Simulation summary

ScPd14Au in P4/mmm by r²SCAN -> interband part of Im ε(ω) at a photon energy of 0.5 eV 101, interband part of Im ε(ω) at a photon energy of 0.75 eV 66, interband part of Im ε(ω) at a photon energy of 1 eV 47, interband part of Im ε(ω) at a photon energy of 1.25 eV 39, interband part of Im ε(ω) at a photon energy of 1.5 eV 30, interband part of Im ε(ω) at a photon energy of 2 eV 18
tetragonal NiRhP in P4/nmm by r²SCAN -> interband part of Im ε(ω) at a photon energy of 3 eV 17, interband part of Im ε(ω) at a photon energy of 5 eV 11
LaZr in Pbcm by r²SCAN -> interband part of Im ε(ω) at a photon energy of 3 eV 13, interband part of Im ε(ω) at a photon energy of 5 eV 4.9
tetragonal BaPdAgSb2 in I-4m2 by r2SCAN+rVV10 -> interband part of Im ε(ω) at a photon energy of 3 eV 8.4, interband part of Im ε(ω) at a photon energy of 5 eV 6.3
LaRh2Pt in R-3m by r²SCAN -> interband part of Im ε(ω) at a photon energy of 3 eV 17, interband part of Im ε(ω) at a photon energy of 5 eV 8.3
orthorhombic Ti2Ta2Zn in Fmmm by r²SCAN -> interband part of Im ε(ω) at a photon energy of 3 eV 14, interband part of Im ε(ω) at a photon energy of 5 eV 10
monoclinic AgSn2Sb2 in C2/m by r2SCAN+rVV10 -> interband part of Im ε(ω) at a photon energy of 0.5 eV 13, interband part of Im ε(ω) at a photon energy of 0.75 eV 13, interband part of Im ε(ω) at a photon energy of 1 eV 13, interband part of Im ε(ω) at a photon energy of 1.25 eV 21, interband part of Im ε(ω) at a photon energy of 1.5 eV 31, interband part of Im ε(ω) at a photon energy of 2 eV 44
Hf3Ta2Ge3 in P63/mcm by r²SCAN -> interband part of Im ε(ω) at a photon energy of 0.5 eV 49, interband part of Im ε(ω) at a photon energy of 0.75 eV 37, interband part of Im ε(ω) at a photon energy of 1 eV 24, interband part of Im ε(ω) at a photon energy of 1.25 eV 25, interband part of Im ε(ω) at a photon energy of 1.5 eV 24, interband part of Im ε(ω) at a photon energy of 2 eV 25
rhombohedral Y2Ag5Zn12 in R-3m by r²SCAN -> interband part of Im ε(ω) at a photon energy of 3 eV 13, interband part of Im ε(ω) at a photon energy of 5 eV 5.4
orthorhombic Ba2ZnSi in Amm2 by r²SCAN -> interband part of Im ε(ω) at a photon energy of 0.5 eV 28, interband part of Im ε(ω) at a photon energy of 0.75 eV 40, interband part of Im ε(ω) at a photon energy of 1 eV 13, interband part of Im ε(ω) at a photon energy of 1.25 eV 13, interband part of Im ε(ω) at a photon energy of 1.5 eV 14, interband part of Im ε(ω) at a photon energy of 2 eV 12
Y2AgIn2 in C2/m by r²SCAN -> interband part of Im ε(ω) at a photon energy of 3 eV 8.6, interband part of Im ε(ω) at a photon energy of 5 eV 8.3
orthorhombic ZrTaGa in Ima2 by r²SCAN -> interband part of Im ε(ω) at a photon energy of 0.5 eV 49, interband part of Im ε(ω) at a photon energy of 0.75 eV 41, interband part of Im ε(ω) at a photon energy of 1 eV 37, interband part of Im ε(ω) at a photon energy of 1.25 eV 29, interband part of Im ε(ω) at a photon energy of 1.5 eV 23, interband part of Im ε(ω) at a photon energy of 2 eV 20
orthorhombic ErNiGa4 in Cmcm by r²SCAN -> interband part of Im ε(ω) at a photon energy of 0.5 eV 68, interband part of Im ε(ω) at a photon energy of 0.75 eV 55, interband part of Im ε(ω) at a photon energy of 1 eV 37, interband part of Im ε(ω) at a photon energy of 1.25 eV 34, interband part of Im ε(ω) at a photon energy of 1.5 eV 33, interband part of Im ε(ω) at a photon energy of 2 eV 28
cubic LaAl7 in Fm-3m by r²SCAN -> interband part of Im ε(ω) at a photon energy of 0.5 eV 192, interband part of Im ε(ω) at a photon energy of 0.75 eV 74, interband part of Im ε(ω) at a photon energy of 1 eV 54, interband part of Im ε(ω) at a photon energy of 1.25 eV 45, interband part of Im ε(ω) at a photon energy of 1.5 eV 33, interband part of Im ε(ω) at a photon energy of 2 eV 34
trigonal ZrMnSb2 in P-3m1 by r²SCAN -> interband part of Im ε(ω) at a photon energy of 3 eV 12, interband part of Im ε(ω) at a photon energy of 5 eV 9.7
monoclinic Ca4Ir8P7 in P21/m by r²SCAN -> interband part of Im ε(ω) at a photon energy of 3 eV 11, interband part of Im ε(ω) at a photon energy of 5 eV 8.0
rhombohedral Ag4Sb3S8 in R-3m by r²SCAN -> interband part of Im ε(ω) at a photon energy of 3 eV 8.4, interband part of Im ε(ω) at a photon energy of 5 eV 10
orthorhombic Ca6Ni2Cu in Immm by r²SCAN -> interband part of Im ε(ω) at a photon energy of 3 eV 5.4, interband part of Im ε(ω) at a photon energy of 5 eV 2.3
tetragonal Ba2Au4In3Ga in P-4m2 by r²SCAN -> interband part of Im ε(ω) at a photon energy of 0.5 eV 78, interband part of Im ε(ω) at a photon energy of 0.75 eV 39, interband part of Im ε(ω) at a photon energy of 1 eV 33, interband part of Im ε(ω) at a photon energy of 1.25 eV 26, interband part of Im ε(ω) at a photon energy of 1.5 eV 27, interband part of Im ε(ω) at a photon energy of 2 eV 16
tetragonal Nb5Al3 in I4/mcm by r²SCAN -> interband part of Im ε(ω) at a photon energy of 0.5 eV 82, interband part of Im ε(ω) at a photon energy of 0.75 eV 48, interband part of Im ε(ω) at a photon energy of 1 eV 39, interband part of Im ε(ω) at a photon energy of 1.25 eV 34, interband part of Im ε(ω) at a photon energy of 1.5 eV 30, interband part of Im ε(ω) at a photon energy of 2 eV 24
monoclinic YP2 in P21/c by r²SCAN -> interband part of Im ε(ω) at a photon energy of 3 eV 15, interband part of Im ε(ω) at a photon energy of 5 eV 12
rhombohedral InHfS2 in R-3m by r²SCAN -> interband part of Im ε(ω) at a photon energy of 3 eV 9.9, interband part of Im ε(ω) at a photon energy of 5 eV 4.3
rhombohedral TaNb6Ge in R-3m by r²SCAN -> interband part of Im ε(ω) at a photon energy of 3 eV 18, interband part of Im ε(ω) at a photon energy of 5 eV 18
tetragonal RaMgGe in P4/nmm by r²SCAN -> interband part of Im ε(ω) at a photon energy of 3 eV 18, interband part of Im ε(ω) at a photon energy of 5 eV 4.9